Simulation summary

- orthorhombic Pb3Si5 (Pmm2): GGA-PBE volume of the unit cell (8 atoms) 223.1 Å³
- tetragonal CaAg2Ge2 (I4/mmm): HSE06 hybrid DFT volume of the unit cell (Z = 2) 206.2 Å³
- CdMnO2 (R-3m): r²SCAN+U volume of the unit cell (hexagonal axes, 12 atoms) 144.1 Å³
- trigonal lanthanum yttrium oxide (LaYO3) (P3m1): SevenNet-l3i5 (machine-learned potential) volume of the unit cell (5 atoms) 76.53 Å³
- tetragonal gallium antimonide (GaSb) (I-4m2): MACE-MPA-0 (machine-learned potential) volume of the unit cell 95.94 Å³, number of formula units Z 2
- Ca2Ni2Cu (Cmce): r²SCAN+rVV10 volume of the unit cell 360.6 Å³, number of atoms in the cell 20, volume per atom 18.03 Å³
- monoclinic Rb3LuBr6 (P21/c): r²SCAN+rVV10 volume of the unit cell 743.4 Å³, number of formula units Z 2
- half-Heusler ScPtSb (F-43m): SevenNet-l3i5 (machine-learned potential) volume of the unit cell 261.4 Å³, number of formula units Z 4, volume per atom 21.78 Å³
- tetragonal Ca2GaPN4 (I-4): r2SCAN meta-GGA volume of the unit cell 198.1 Å³, number of atoms in the cell 16
- trigonal Mg4HfN4 (P-3m1): r2SCAN meta-GGA volume of the unit cell 112.5 Å³, number of formula units Z 1, volume per atom 12.50 Å³
- rhombohedral Ni3PbSbS2 (R-3m): r2SCAN meta-GGA volume of the unit cell (hexagonal axes) 371.5 Å³, number of formula units Z 3
- trigonal Zn4STe3 (P3m1): r2SCAN meta-GGA volume of the unit cell 210.2 Å³, number of formula units Z 1
- monoclinic InAl3N3As (Cm): WC volume of the unit cell (16 atoms) 264.9 Å³
- cubic MgZr3N (Pm-3m): WC volume of the unit cell (5 atoms) 90.98 Å³
- trigonal In2B2NSb3 (P3m1): GGA-PBEsol volume of the unit cell (8 atoms) 166.7 Å³
- K2SnTe2 (Cmc21): r²SCAN+rVV10 volume of the unit cell (Z = 4) 760.8 Å³, volume per atom 38.04 Å³